When holes in LiZnSb (F4̄3m) is calculated with r2SCAN with spin–orbit coupling (remark: The undoped crystal's own electrons and holes change the coefficient by 10 μV/K or more up to 10¹⁸ per cm³ at 900 K, and the second set's often at heavier doping and lower temperature too. Those values hang on the gap, and on giving electrons and holes the same relaxation time. r2SCAN usually makes a gap too narrow. HSE06 gives these bands a gap of 1.17 eV), the Seebeck coefficient at 900 K (doping 1e+18 per cm³) is 512 μV/K, the Seebeck coefficient at 900 K (doping 1e+19 per cm³) is 354 μV/K and the Seebeck coefficient at 900 K (doping 1e+20 per cm³) is 179 μV/K.
We ran HSE06 with spin–orbit coupling on holes in SiO2 (C2221) and found that its Seebeck coefficient at 900 K (doping 1e+18 per cm³) is 815 μV/K, its Seebeck coefficient at 900 K (doping 1e+19 per cm³) is 617 μV/K, its Seebeck coefficient at 900 K (doping 1e+20 per cm³) is 419 μV/K and its Seebeck coefficient at 900 K (doping 1e+21 per cm³) is 224 μV/K.
When holes in Ba₂InO₃Cl (P4/nmm) is calculated with HSE06 with spin–orbit coupling, the Seebeck coefficient at 900 K (doping 1e+18 per cm³) is 644 μV/K, the Seebeck coefficient at 900 K (doping 1e+19 per cm³) is 445 μV/K, the Seebeck coefficient at 900 K (doping 1e+20 per cm³) is 248 μV/K and the Seebeck coefficient at 900 K (doping 1e+21 per cm³) is 78 μV/K.
We ran r2SCAN with spin–orbit coupling on holes in RbZn₄P₃ (P4/mmm) (remark: The undoped crystal's own electrons and holes change the coefficient by 10 μV/K or more up to 10¹⁹ per cm³ at 600 K and up to 10²⁰ at 900 K, and the second set's often at heavier doping and lower temperature too. Those values, of which some even have their sign reversed, hang on the gap, and on giving electrons and holes the same relaxation time. r2SCAN usually makes a gap too narrow. HSE06 gives these bands a gap of 0.96 eV) and found that its Seebeck coefficient at 900 K (doping 1e+18 per cm³) is -110 μV/K, its Seebeck coefficient at 900 K (doping 1e+19 per cm³) is 86 μV/K, its Seebeck coefficient at 900 K (doping 1e+20 per cm³) is 312 μV/K and its Seebeck coefficient at 900 K (doping 1e+21 per cm³) is 137 μV/K.
We ran HSE06 with spin–orbit coupling on electrons in monoclinic GeAs and found that its Seebeck coefficient at 900 K (doping 1e+18 per cm³) is -610 μV/K, its Seebeck coefficient at 900 K (doping 1e+19 per cm³) is -470 μV/K, its Seebeck coefficient at 900 K (doping 1e+20 per cm³) is -285 μV/K and its Seebeck coefficient at 900 K (doping 1e+21 per cm³) is -129 μV/K.
When holes in CaNbF₇ (P2₁/m) is calculated with HSE06 with spin–orbit coupling, the Seebeck coefficient at 900 K (doping 1e+18 per cm³) is 828 μV/K, the Seebeck coefficient at 900 K (doping 1e+19 per cm³) is 629 μV/K, the Seebeck coefficient at 900 K (doping 1e+20 per cm³) is 431 μV/K and the Seebeck coefficient at 900 K (doping 1e+21 per cm³) is 236 μV/K.
We ran HSE06 with spin–orbit coupling on holes in LiSrBi (Pnma) and found that its Seebeck coefficient at 900 K (doping 1e+18 per cm³) is 140 μV/K, its Seebeck coefficient at 900 K (doping 1e+19 per cm³) is 274 μV/K and its Seebeck coefficient at 900 K (doping 1e+20 per cm³) is 137 μV/K.
When holes in ordered W₀.₅Mo₀.₅S₂ (P6̄m2) is calculated with HSE06 with spin–orbit coupling, the Seebeck coefficient at 900 K (doping 1e+18 per cm³) is 588 μV/K, the Seebeck coefficient at 900 K (doping 1e+19 per cm³) is 392 μV/K, the Seebeck coefficient at 900 K (doping 1e+20 per cm³) is 204 μV/K and the Seebeck coefficient at 900 K (doping 1e+21 per cm³) is 83 μV/K.